Computed values

Compound & Symmetry & Theory & Remark & Result \\
\hline
Pt$_{2}$Rh$_{5}$Mn & I4/mmm & DFT (r2SCAN) & - & unit cell volume (16 atoms) 225.4 Å³ \\
Zn$_{2}$LaGeSb & P4/nmm & DFT-PBEsol & - & conventional cell volume (10 atoms) 217.1 Å³ \\
Cr2SiO4 & Fddd & r2SCANh & - & unit cell volume (56 atoms) 610.4 Å³; volume per atom 10.90 Å³ \\
Nb6V4CrFe & C2/m & hybrid DFT (HSE06) & - & conventional cell volume (Z = 2) 361.9 Å³; volume per atom 15.08 Å³ \\
Ni$_{3}$Ce$_{7}$ & P6$_{3}$mc & vdW-DF3-opt2 & - & unit cell volume (20 atoms) 455.0 Å³ \\
BeMgSe$_{2}$ & Cm & DFT (r2SCAN) & - & cell volume V 342.2 Å³; number of atoms in the cell 16 \\
In3GaP3Sb & Amm2 & hybrid DFT (HSE06) & - & unit-cell volume 422.8 Å³; number of formula units Z 2 \\
C49-titanium disilicide & - & SevenNet-l3i5 (machine-learned potential) & - & volume of the unit cell 171.7 Å³; number of formula units Z 4 \\
Ag2InGaSe4 & I-42m & DFT (LDA) & - & cell volume (16 atoms) 399.4 Å³; volume per atom 24.97 Å³ \\
ScNiAl2 & Pnma & DFT-PBE & - & unit cell volume 257.4 Å³; number of atoms in the cell 16; volume per atom 16.09 Å³ \\
Ge$_{2}$SiC & R3m & DFT-PBEsol & - & unit-cell volume (hexagonal axes, 24 atoms) 382.4 Å³; volume per atom 15.93 Å³ \\
Al$_{3}$Zr$_{5}$ & I4/mcm & DFT (r2SCAN) & - & volume of the conventional unit cell 659.4 Å³; number of atoms in the cell 32 \\
AsFCl2 & No. 8 & HSE06+D3(BJ) & doubtful: it relaxed to a cell whose proportions differ from the given one's by over 8% & unit cell volume (Z = 2) 207.3 Å³; volume per atom 25.91 Å³ \\
InAlSe2 & P-1 & PET-MAD-S 1.6 (machine-learned potential) & - & unit cell volume (8 atoms) 224.0 Å³ \\
K$_{4}$HI$_{3}$ & Pm$\bar{3}$m & DFT-PBEsol & - & cell volume (8 atoms) 323.9 Å³ \\
CuAuBa$_{2}$ & Fm$\bar{3}$m & SevenNet-l3i5 (machine-learned potential) & - & unit cell volume 533.6 Å³; number of atoms in the cell 16 \\
scandium niobate (ScNbO$_{4}$) & I4$_{1}$/a & MACE-MPA-0 (machine-learned potential) & - & conventional cell volume (24 atoms) 272.9 Å³ \\
CuAgK$_{2}$F$_{6}$ & P2$_{1}$/c & r2SCAN+rVV10 & - & volume of the unit cell (Z = 2) 285.8 Å³ \\
scandium(III) telluride (Sc$_{2}$Te$_{3}$) & Fddd & MACE-MPA-0 (machine-learned potential) & - & cell volume (Z = 16) 2462 Å³; volume per atom 30.77 Å³ \\
orthorhombic indium vanadate & - & PET-OMat-S+D3(BJ) (machine-learned potential) & - & conventional cell volume 334.8 Å³; number of formula units Z 4 \\
GaRu$_{2}$P & P2$_{1}$ & MACE-MPA-0 (machine-learned potential) & - & cell volume (8 atoms) 110.1 Å³; volume per atom 13.76 Å³ \\
alpha-vanadium pentoxide & - & AM05 & - & cell volume 198.5 Å³; number of formula units Z 2; volume per atom 14.18 Å³ \\
CdGe$_{2}$SiS$_{5}$ & Cm & MACE-MPA-0 (machine-learned potential) & - & unit cell volume 394.3 Å³; number of formula units Z 2 \\
BiNa$_{3}$O$_{4}$ & P2/c & r2SCAN+rVV10 & - & unit cell volume 204.2 Å³; number of formula units Z 2; volume per atom 12.76 Å³ \\